Task: estimate the r²SCAN result for K2ZnF4 (I4/mmm).
Answer: volume of the conventional unit cell 213.6 Å³, number of atoms in the cell 14 and volume per atom 15.26 Å³

Q: What does r²SCAN give for 2Ha-tantalum diselenide?
A: The unit cell volume is 140.5 Å³, the number of atoms in the cell is 6 and the volume per atom is 23.42 Å³.

Q: What does r²SCAN give for KCu2VS4 (Ama2)?
A: The cell volume V (Z = 4) is 708.8 Å³.

Q: What does r²SCAN give for CeCuAsH (P4/nmm)?
A: The volume of the unit cell is 127.8 Å³, the number of atoms in the cell is 8 and the volume per atom is 15.98 Å³.

Q: What does r²SCAN give for Na3Er3TeS8 (R-3m)?
A: The conventional cell volume (hexagonal axes, Z = 3) is 1060 Å³ and the volume per atom is 23.56 Å³.

Task: estimate the r²SCAN result for yttrium fluoroselenide (P-6m2).
Answer: cell volume V (Z = 1) 54.78 Å³

Task: estimate the GFN1-xTB (tight binding) result for Be4SeTe3 (P-4m2).
Answer: unit cell volume 163.1 Å³, number of atoms in the cell 8 and volume per atom 20.39 Å³

Task: estimate the r²SCAN result for CaZn7Al5 (Imm2).
Answer: unit cell volume 429.3 Å³ and number of atoms in the cell 26

Task: estimate the r²SCAN result for Ti3Cu4Ge2 (P-62m).
Answer: unit cell volume 125.9 Å³ and number of atoms in the cell 9

Q: What does optB88-vdW give for Cd2SSe (P3m1)?
A: The unit cell volume is 221.1 Å³, the number of formula units Z is 2 and the volume per atom is 27.64 Å³.

Task: estimate the r²SCAN result for TiCu2Al (P6_3/mmc).
Answer: unit cell volume 111.0 Å³ and number of atoms in the cell 8

Task: estimate the HISS result for Y3Pt2Zn (P4/mmm).
Answer: unit cell volume (6 atoms) 129.5 Å³

Q: What does HSE give for rhombohedral NiF3 (R-3c)?
A: The conventional cell volume (hexagonal axes) is 271.8 Å³ and the number of formula units Z is 6.

Task: estimate the PET-OMat-S (machine-learned potential) result for ZnTaN2 (P-6m2).
Answer: cell volume 42.99 Å³ and number of formula units Z 1

Task: estimate the r²SCAN result for Ba3ScNb2O9 (P-3m1).
Answer: cell volume 208.9 Å³, number of formula units Z 1 and volume per atom 13.93 Å³

Q: What does revPBE give for geikielite (magnesium titanate) (R-3)?
A: The volume of the conventional unit cell (hexagonal axes, Z = 6) is 325.2 Å³ and the volume per atom is 10.84 Å³.

Task: estimate the PET-OMAD-S (machine-learned potential) result for ZrHfCN (R3m).
Answer: volume of the conventional unit cell (hexagonal axes, Z = 3) 144.4 Å³

Task: estimate the WC result for Li5Pt (P4/mmm).
Answer: cell volume 98.06 Å³, number of atoms in the cell 6 and volume per atom 16.34 Å³

Q: What does r²SCAN give for Si3Ge (P-4m2)?
A: The volume of the conventional unit cell is 82.97 Å³ and the number of formula units Z is 1.

Task: estimate the BLYP result for SnZn3Te4 (P-43m).
Answer: cell volume (8 atoms) 289.5 Å³ and volume per atom 36.18 Å³

Task: estimate the r²SCAN+rVV10 result for (CO2)(SO2F2) (P4_2cm).
Answer: unit-cell volume 221.8 Å³, number of formula units Z 2 and volume per atom 13.86 Å³

Task: estimate the rev-vdW-DF2 result for WMoSSe3 (P3m1).
Answer: unit-cell volume 118.9 Å³, number of atoms in the cell 6 and volume per atom 19.81 Å³

Q: What does GGA-PBEsol give for SiGe (P3m1)?
A: The unit cell volume is 128.7 Å³ and the number of atoms in the cell is 6.

Q: What does r²SCAN+rVV10 give for Cs2AgBi (Cmcm)?
A: The conventional cell volume (Z = 4) is 682.2 Å³.

Q: What does r²SCAN give for LuZr2NbO8 (I-4)?
A: The unit-cell volume (24 atoms) is 276.6 Å³.

Task: estimate the r²SCAN result for Sc2Mn3Co (C2/m).
Answer: unit-cell volume (12 atoms) 185.5 Å³

Q: What does PET-OMat-S (machine-learned potential) give for CdScPdNi (F-43m)?
A: The unit cell volume is 265.7 Å³, the number of formula units Z is 4 and the volume per atom is 16.61 Å³.

Task: estimate the GGA-PBEsol result for germanium dioxide (C2/m).
Answer: unit cell volume (18 atoms) 178.2 Å³

Q: What does r²SCAN give for NiPd5 (P4/mmm)?
A: The unit cell volume is 85.74 Å³ and the number of atoms in the cell is 6.

Q: What does DFT-LDA give for YScPb (I4/mmm)?
A: The unit cell volume is 302.7 Å³, the number of atoms in the cell is 12 and the volume per atom is 25.22 Å³.

Q: What does rev-vdW-DF2 give for HfV3Si4 (Pm)?
A: The unit cell volume is 113.2 Å³ and the number of atoms in the cell is 8.

Q: What does r²SCAN give for Au3BiSe4 (I-42m)?
A: The volume of the unit cell is 442.7 Å³ and the number of formula units Z is 2.